Computed values

formula & symmetry & theory & result & experiment \\
\hline
Cu4 Si4 Ti3 & Immm & r²SCAN & E_above_hull 21 meV per atom; E$_{coh}$ per atom 4.85 eV per atom; electronic density of states at the Fermi level N(E$_{F}$) 0.42 per eV per atom; band value of the electronic specific heat coefficient 10.9 mJ/(mol K²); calculated density 5.69 g/cm3 & - \\
ScTi2Ni3 & P4/mmm & r²SCAN & E_above_hull 26 meV per atom; E$_{coh}$ per atom 4.96 eV per atom; electronic density of states at the Fermi level N(E$_{F}$) 0.65 per eV per atom; band value of the electronic specific heat coefficient 9.18 mJ/(mol K²); calculated density 6.16 g/cm3 & - \\
Sc8RhSn2 & Immm & r²SCAN & E_above_hull 77 meV per atom; E$_{coh}$ per atom 4.52 eV per atom; electronic density of states at the Fermi level N(E$_{F}$) 0.68 per eV per atom; band value of the electronic specific heat coefficient 17.6 mJ/(mol K²); calculated density 4.74 g/cm3; spin-orbit-corrected formation energy per atom -0.506 eV per atom & - \\
Pt5Be4Zn & P4/mmm & r²SCAN & E_above_hull 0.0 meV per atom; E$_{coh}$ per atom 5.26 eV per atom; electronic density of states at the Fermi level N(E$_{F}$) 0.15 per eV per atom; band value of the electronic specific heat coefficient 3.5 mJ/(mol K²); calculated density 15 g/cm3; spin-orbit-corrected formation energy per atom -0.732 eV per atom & - \\
Ga1 Sb1 Y2 & Cmcm & r2SCAN+rVV10 & E_above_hull 45 meV per atom; E$_{coh}$ per atom 4.67 eV per atom; electronic density of states at the Fermi level N(E$_{F}$) 0.30 per eV per atom; band value of the electronic specific heat coefficient 2.88 mJ/(mol K²); calculated density 5.71 g/cm3; spin-orbit-corrected formation energy per atom -1.046 eV per atom & - \\
Sc1 Zn3 & Cmcm & r²SCAN & E_above_hull 5 meV per atom; E$_{coh}$ per atom 2.46 eV per atom; electronic density of states at the Fermi level N(E$_{F}$) 0.41 per eV per atom; band value of the electronic specific heat coefficient 3.88 mJ/(mol K²); calculated density 6.18 g/cm3 & - \\
MgGa5 & C2/m & r²SCAN & E_above_hull 102 meV per atom; E$_{coh}$ per atom 2.63 eV per atom; electronic density of states at the Fermi level N(E$_{F}$) 0.33 per eV per atom; band value of the electronic specific heat coefficient 4.68 mJ/(mol K²); calculated density 5.68 g/cm3 & - \\
B2 Mo1 Ni1 & Pnma & r²SCAN & E_above_hull 21 meV per atom; E$_{coh}$ per atom 6.06 eV per atom; electronic density of states at the Fermi level N(E$_{F}$) 0.23 per eV per atom; band value of the electronic specific heat coefficient 2.20 mJ/(mol K²); calculated density 7.93 g/cm3 & - \\
Ba2ZnSnTe5 & Cmc21 & r2SCAN+rVV10 & E_above_hull 72 meV per atom; E$_{coh}$ per atom 3.53 eV per atom; electronic density of states at the Fermi level N(E$_{F}$) 0.19 per eV per atom; band value of the electronic specific heat coefficient 4.05 mJ/(mol K²); calculated density 5.83 g/cm3; spin-orbit-corrected formation energy per atom -1.067 eV per atom & - \\
Au1 Pt3 Zn2 & P4/mmm & r²SCAN & E_above_hull 21 meV per atom; E$_{coh}$ per atom 4.32 eV per atom; electronic density of states at the Fermi level N(E$_{F}$) 0.30 per eV per atom; band value of the electronic specific heat coefficient 4.26 mJ/(mol K²); calculated density 16.97 g/cm3; spin-orbit-corrected formation energy per atom -0.390 eV per atom & - \\
MnNbSe4 & C2/m & r2SCAN+rVV10 & E_above_hull 56 meV per atom; E$_{coh}$ per atom 4.30 eV per atom; electronic density of states at the Fermi level N(E$_{F}$) 0.32 per eV per atom; band value of the electronic specific heat coefficient 4.56 mJ/(mol K²); calculated density 5.77 g/cm3 & - \\
Zn3Sb2 & P-421m & r²SCAN & E_above_hull 10 meV per atom; E$_{coh}$ per atom 1.95 eV per atom; electronic density of states at the Fermi level N(E$_{F}$) 0.05 per eV per atom; band value of the electronic specific heat coefficient 0.55 mJ/(mol K²); calculated density 6.27 g/cm3; spin-orbit-corrected formation energy per atom -0.049 eV per atom & Zn3Sb2 (phase not stated): density 6.327 g/cm³ (specific gravity), formation enthalpy -30.5 kJ/mol (298 K) \\
Ag2 Al1 Ca5 & I4/mcm & r²SCAN & E_above_hull 0.0 meV per atom; E$_{coh}$ per atom 2.72 eV per atom; electronic density of states at the Fermi level N(E$_{F}$) 0.58 per eV per atom; band value of the electronic specific heat coefficient 10.96 mJ/(mol K²); calculated density 3.08 g/cm3 & - \\
Ge2 W1 & Pnma & r²SCAN & E_above_hull 69 meV per atom; E$_{coh}$ per atom 5.17 eV per atom; electronic density of states at the Fermi level N(E$_{F}$) 0.11 per eV per atom; band value of the electronic specific heat coefficient 0.78 mJ/(mol K²); calculated density 11.58 g/cm3; spin-orbit-corrected formation energy per atom 0.089 eV per atom & Ge2 W1 (MoSi2 type, I4/mmm): density 12.1 g/cm³ (X-ray density, Ge-rich limit of homogeneity range, X-ray powder diffraction) \\
Al45 V7 & C2/m & r²SCAN & E_above_hull 17 meV per atom; E$_{coh}$ per atom 3.90 eV per atom; electronic density of states at the Fermi level N(E$_{F}$) 0.38 per eV per atom; band value of the electronic specific heat coefficient 46.3 mJ/(mol K²); calculated density 3.17 g/cm3 & density 3.099 g/cm³ (X-ray) \\
La1 Mo1 N2 & P4/mmm & r²SCAN & E_above_hull 32 meV per atom; E$_{coh}$ per atom 5.95 eV per atom; electronic density of states at the Fermi level N(E$_{F}$) 0.32 per eV per atom; band value of the electronic specific heat coefficient 3.00 mJ/(mol K²); calculated density 7.58 g/cm3 & - \\